monoclinic Mg3PtGa [P21/c, monoclinic]
functional: r2SCAN
volume: 18.8 Å³/atom

(10-17) rhombohedral Li2Ta4O11 surface [R-3c, rhombohedral]
functional: r2SCAN
E_surf: 1.16 J m-2

orthorhombic Ca2Ag3 [Immm, orthorhombic]
functional: r2SCAN
formation energy per atom: -0.28 eV per atom

cubic MnFeCoSi [F-43m, cubic]
functional: HSE06
theoretical Eg: 0.00 eV

Li2BaGeO4 [I-42m]
functional: r2SCAN
remark: doubtful
mh* (harmonic average over directions): 1.232 m0

cubic Rb6MgF8 [Fm-3m, cubic]
functional: r²SCAN shifted to the HSE06 gap
refractive index n (λ → ∞): 1.40
electronic contribution to the dielectric constant: 1.95
refractive index at 589 nm: 1.40
νd: 96
E_onset (direct absorption, α = 1/μm): 6.91 eV
theoretical excess of the optical onset over the energy gap: 0.12 eV

V3SiS6 [P63/mcm]
functional: HSE06
theoretical lowest direct bandgap: 0.81 eV

monoclinic copper pyrovanadate [C2/m, monoclinic]
functional: HSE06
theoretical lowest direct bandgap: 3.53 eV

tetragonal Ca2AgAu4Ge3 [P-4m2, tetragonal]
functional: r2SCAN
volume: 20.8 Å³/atom

Ir (111) on a CaF2 (110) (fluorite structure) substrate
functional: r²SCAN+rVV10
remark: this method failed a lab check: a work of adhesion's change between two substrates
work of separation W_sep: 0.55 J m-2
adhesion energy Wad (capped at twice the metal's surface energy): 0.55 J m-2
angle of contact: 144 degrees

tetragonal Ag2InAlSe4 [I-4, tetragonal]
functional: HSE06+D3
formation energy per atom: -0.59 eV per atom

2H-BaNiO3 [P63/mmc], interstitial Ni
functional: r²SCAN with HSE06 band edges
charge-state transition level (+2/+1) referenced to the VBM: 1.96 eV
charge-state transition level (+2/+1) under the CBM: 1.29 eV
charge-state transition level (-1/-2) referenced to the VBM: 2.88 eV
charge-state transition level (-1/-2) under the CBM: 0.37 eV

tetragonal Zr2Ir3Pt3 [P4mm, tetragonal]
functional: r2SCAN
formation energy per atom: -0.97 eV per atom

orthorhombic nickel diselenide, T = 300 K
functional: r2SCAN
frequency at 50% cumulative lattice thermal conductivity: 84 cm-1
frequency at 90% cumulative lattice thermal conductivity: 143 cm-1

hexagonal Hf3Sn [P63/mmc, hexagonal]
functional: r2SCAN
N(EF) including spin-orbit coupling: 0.69 per eV per atom

orthorhombic Sr3Ni [Pnma, orthorhombic]
functional: r2SCAN
Vzz(Ni): -2.36 ×10²¹ V/m²
η of the EFG at Ni: 0.85
modulus of the nickel nuclear quadrupole coupling e²Qq/h: 9.24 MHz
highest zero-field quadrupole resonance frequency of the Ni nuclei: 5.15 MHz